{"compound": "Be2SnSiAs4", "space_group": "I-4", "system": "at 300 K", "method": "DFT-r2SCAN", "frequency ω at which the normalized cumulative κ_L reaches 50% [cm^-1]": 56, "frequency ω at which the normalized cumulative κ_L reaches 90% [cm^-1]": 130}
{"compound": "CsDyS2", "space_group": "R-3m", "system": "at 300 kelvin", "method": "r2SCAN+rVV10", "frequency ω at which the normalized cumulative κ_L reaches 50% [cm^-1]": 49, "frequency ω at which the normalized cumulative κ_L reaches 90% [cm^-1]": 108}
{"compound": "Mg4SnSi", "space_group": "R-3m", "system": "at 300 K", "method": "DFT-r2SCAN", "frequency ω at which the normalized cumulative κ_L reaches 50% [cm^-1]": 62, "frequency ω at which the normalized cumulative κ_L reaches 90% [cm^-1]": 200}
{"compound": "Ca6ZrS8", "space_group": "Fm-3m", "system": "at 300 kelvin", "method": "DFT-r2SCAN", "frequency ω at which the normalized cumulative κ_L reaches 50% [cm^-1]": 66, "frequency ω at which the normalized cumulative κ_L reaches 90% [cm^-1]": 187}
{"compound": "CaSc2Se4", "space_group": "P2/m", "system": "at 600 kelvin", "method": "r2SCAN+rVV10", "frequency ω at which the normalized cumulative κ_L reaches 50% [cm^-1]": 68, "frequency ω at which the normalized cumulative κ_L reaches 90% [cm^-1]": 155}
{"compound": "RuO(PO4)", "space_group": "C2/c", "system": "at 600 K", "method": "DFT-r2SCAN", "frequency ω at which the normalized cumulative κ_L reaches 50% [cm^-1]": 81, "frequency ω at which the normalized cumulative κ_L reaches 90% [cm^-1]": 530}
{"compound": "Cu2ZnSnS4", "space_group": "P-42c", "system": "at 300 kelvin", "method": "DFT-r2SCAN", "frequency ω at which the normalized cumulative κ_L reaches 50% [cm^-1]": 37, "frequency ω at which the normalized cumulative κ_L reaches 90% [cm^-1]": 68}
{"compound": "LiCaVF6", "space_group": "P312", "system": "at 300 K", "method": "r2SCAN+U", "frequency ω at which the normalized cumulative κ_L reaches 50% [cm^-1]": 68, "frequency ω at which the normalized cumulative κ_L reaches 90% [cm^-1]": 200}
{"compound": "CoB", "space_group": "Pnma", "system": "at 300 kelvin", "method": "DFT-r2SCAN", "frequency ω at which the normalized cumulative κ_L reaches 50% [cm^-1]": 150, "frequency ω at which the normalized cumulative κ_L reaches 90% [cm^-1]": 254}
{"compound": "Li3BP2O8", "space_group": "P-1", "system": "at 600 kelvin", "method": "DFT-r2SCAN", "frequency ω at which the normalized cumulative κ_L reaches 50% [cm^-1]": 71, "frequency ω at which the normalized cumulative κ_L reaches 90% [cm^-1]": 632}
{"compound": "LaPS", "space_group": "Pnma", "system": "at 600 kelvin", "method": "DFT-r2SCAN", "frequency ω at which the normalized cumulative κ_L reaches 50% [cm^-1]": 74, "frequency ω at which the normalized cumulative κ_L reaches 90% [cm^-1]": 185}
{"compound": "Y2Ti2O5Se2", "space_group": "I4/mmm", "system": "at 300 kelvin", "method": "DFT-r2SCAN", "frequency ω at which the normalized cumulative κ_L reaches 50% [cm^-1]": 83, "frequency ω at which the normalized cumulative κ_L reaches 90% [cm^-1]": 305}
{"compound": "La4CuO7", "space_group": "C2/m", "system": "at 300 K", "method": "DFT-r2SCAN", "frequency ω at which the normalized cumulative κ_L reaches 50% [cm^-1]": 56, "frequency ω at which the normalized cumulative κ_L reaches 90% [cm^-1]": 195}
{"compound": "ScAlO3", "space_group": "P2_1/m", "system": "at 600 kelvin", "method": "DFT-r2SCAN", "frequency ω at which the normalized cumulative κ_L reaches 50% [cm^-1]": 103, "frequency ω at which the normalized cumulative κ_L reaches 90% [cm^-1]": 285}
{"compound": "ZnMnCr4Te8", "space_group": "F-43m", "system": "at 300 kelvin", "method": "r2SCAN+rVV10", "frequency ω at which the normalized cumulative κ_L reaches 50% [cm^-1]": 37, "frequency ω at which the normalized cumulative κ_L reaches 90% [cm^-1]": 74}
{"compound": "BaLaCuO2(BO3)", "space_group": "P4bm", "system": "at 300 kelvin", "method": "DFT-r2SCAN", "frequency ω at which the normalized cumulative κ_L reaches 50% [cm^-1]": 53, "frequency ω at which the normalized cumulative κ_L reaches 90% [cm^-1]": 305}